Simulation summary

YPtGe₂ (Immm, orthorhombic)
functional: r²SCAN + spin-orbit coupling
remark: The undoped crystal's own electrons and holes change the coefficient by 10 μV/K or more up to 10²¹ per cm³ at 300 K, up to 10²¹ at 600 K and up to 10²¹ at 900 K, and the second set's often at heavier doping and lower temperature too. Those values hang on the overlap, and on giving electrons and holes the same relaxation time. HSE06 gives these bands no gap
undoped conductivity over relaxation time (a, 300 K): 310 ×10¹⁸ per Ω m s
undoped conductivity over relaxation time (a, 600 K): 310 ×10¹⁸ per Ω m s
undoped conductivity over relaxation time (a, 900 K): 320 ×10¹⁸ per Ω m s
undoped conductivity over relaxation time (b, 300 K): 90 ×10¹⁸ per Ω m s
undoped conductivity over relaxation time (b, 600 K): 89 ×10¹⁸ per Ω m s
undoped conductivity over relaxation time (b, 900 K): 91 ×10¹⁸ per Ω m s

Al₂GeO (I4̄2d, tetragonal)
functional: HSE06 + spin-orbit coupling
undoped conductivity over relaxation time (300 K): 18 ×10¹⁸ per Ω m s
undoped conductivity over relaxation time (600 K): 21 ×10¹⁸ per Ω m s
undoped conductivity over relaxation time (900 K): 26 ×10¹⁸ per Ω m s

delafossite AgRhO2 (R-3m)
functional: r²SCAN + spin-orbit coupling
remark: The undoped crystal's own electrons and holes change the coefficient by 10 μV/K or more up to 10¹⁸ per cm³ at 600 K and up to 10¹⁹ at 900 K, and the second set's often at heavier doping and lower temperature too. Those values, of which some even have their sign reversed, hang on the gap, and on giving electrons and holes the same relaxation time. r2SCAN usually makes a gap too narrow. HSE06 gives these bands a gap of 2.12 eV
undoped conductivity over relaxation time (a, 600 K): 0.0078 ×10¹⁸ per Ω m s
undoped conductivity over relaxation time (a, 900 K): 0.22 ×10¹⁸ per Ω m s
undoped conductivity over relaxation time (c, 600 K): 0.0086 ×10¹⁸ per Ω m s
undoped conductivity over relaxation time (c, 900 K): 0.24 ×10¹⁸ per Ω m s

AgPdO₂ (P2/m, monoclinic)
functional: HSE06 + spin-orbit coupling
undoped conductivity over relaxation time (600 K): 8.5e-05 ×10¹⁸ per Ω m s
undoped conductivity over relaxation time (900 K): 0.0083 ×10¹⁸ per Ω m s